Formula, Symmetry, Case, Theory, Remark, Result
FeZrF6, P-1, -, r2SCAN+U, -, single-crystal elastic constant C11 26.2 GPa; single-crystal elastic constant C12 -14.8 GPa; single-crystal elastic constant C13 11.1 GPa; single-crystal elastic constant C22 26.4 GPa; single-crystal elastic constant C23 8.8 GPa; single-crystal elastic constant C33 44.9 GPa
perovskite calcium manganite, Pnma, "gap: HSE06, wavelength: 248, period: 100, width: 30, height: 150", "Meep, on r2SCAN with the gap of HSE06", -, extinction ratio of the wire grid at 248 nm 37.1 dB; wire-grid transmittance T at λ = 248 nm 43 %
Ni2B (101) [I4/mcm] grown on WC (10-10) [P-6m2], -, -, r2SCAN+rVV10, -, separation work 4.56 J/m2; shortest nearest-neighbour distance across the interface 1.65 Å; Φ(Ni2B) − Φ(WC) -0.511 eV
MgHfIrAl, F-43m, -, BLYP, -, mean atomic volume 18 Å³ per atom
CsLiCN2, P2/c, Sr atom occupying a Cs lattice site (Sr_Cs), r2SCAN with HSE06 band edges, -, charge-state transition level (0/+1) referenced to the VBM 3.16 eV; charge-state transition level (0/+1) under the CBM 0.86 eV; charge-state transition level (-1/0) referenced to the VBM 3.62 eV; charge-state transition level (-1/0) under the CBM 0.40 eV
Ba2Cu5Si4, C2/m, -, r²SCAN, -, distance between the nearest copper and silicon atoms 2.32 Å; distance between the nearest barium and silicon atoms 3.16 Å
CuAs2O6, C2/m, -, r2SCAN+U, -, lowest optical phonon frequency at Γ 139 cm^-1
Tl2PbIn2Cl6, C2/m, -, r2SCAN+rVV10, -, mean atomic volume 33 Å³ per atom
CaHfN2, R-3m, no spin, r²SCAN, -, mean atomic volume 13 Å³ per atom
HgIrF6, R-3, -, TM, -, density of electronic states g(E) within roughly 0.2 eV on either side of the Fermi level 0.607 states/eV per atom; spin polarization near EF -95.49 %; largest local spin magnetic moment μ_spin 0.716 μ_B
Na2LiCeCl6, P21/c, -, r2SCAN+U, -, net spin moment 0.1 μB per atom
amorphous Ga55In23Zn22 oxide, -, -, r2SCAN+rVV10, a learned potential made the glass, density 5.71 g cm⁻³
Sr2PdPt, Fm-3m, -, r²SCAN, -, optical reflectivity R at 450 nm 49 %; optical reflectivity R at 550 nm 57 %; optical reflectivity R at 633 nm 62 %; optical reflectivity R at 650 nm 62 %
SiO2 (100) [P4_12_12]/LiZnN (110) [F-43m] interface, -, -, r2SCAN+rVV10 with HSE06 band edges, -, valence band offset ΔEv (positive if lower in LiZnN) -3.98 eV; conduction band offset ΔEc (positive if lower in LiZnN) 1.68 eV
Ti4Ni2Pd3, C2/m, -, r²SCAN, -, Ti 3d partial density of states at the Fermi level per eV per Ti atom 1.27; Ni 3d partial density of states at the Fermi level per eV per Ni atom 0.52; Pd 4d partial density of states at the Fermi level per eV per Pd atom 0.23
K5AgO2Po, P4/mmm, -, LDA, -, lowest ω_opt(Γ) (< 0 if imaginary) 59.50 cm^-1
Cs2RbIrCl6, Fm-3m, -, vdW-DF-cx, -, calculated energy band gap 2.0 eV
DyCuPb, P6_3mc, -, r²SCAN, -, "plasma energy ħω_p along a 2.3 eV; ħω_p,c 1.4 eV"
Sr6YAl(BO3)6, R-3, at 300 K, r²SCAN, -, cubic force at classical thermal amplitudes (% of harmonic) 13; percent of heat-carrying phonon scattering due to four-phonon processes 7; 100 × κC/(κP + κC) 16
FeHf2F11, Ibam, -, HSE06, -, max. abs. magnetic moment per Fe atom (within atomic spheres) 4.12 μ_B
BaCu2Sb2Se6, P-1, -, r2SCAN+rVV10, -, ratio of bulk to shear moduli (K/G) 1.50; longitudinal sound velocity 2.51 km s⁻¹; S-wave velocity VS 1.49 km s⁻¹; average speed of sound 1.65 km s⁻¹; ΘD 158 K; minimum lattice thermal conductivity 0.32 W m-1 K-1
TbNi4Au, F-43m, -, r²SCAN, -, Tb 5d orbital occupancy per atom 2.6; occupied Tb 5d band center relative to the Fermi level -2.77 eV; Ni 3d orbital occupancy per atom 8.9; occupied Ni 3d band center relative to the Fermi level -1.58 eV; Au 5d orbital occupancy per atom 9.6; occupied Au 5d band center relative to the Fermi level -4.65 eV
L12 LuAl3, -, -, r²SCAN, -, density 5.89 g cm⁻³; energy relative to competing phases -35 meV/atom; cohesive energy (E_coh) 4.22 eV/atom; DOS at EF 0.30 per eV per atom
Ag2SnTe3, Fdd2, -, r2SCAN+rVV10, -, elastic shear modulus 11.9 GPa; Young's modulus E 32.7 GPa; Poisson ratio (ν) 0.37; density 6.04 g cm⁻³; bulk modulus −V(∂P/∂V) 42.0 GPa; universal anisotropy 1.1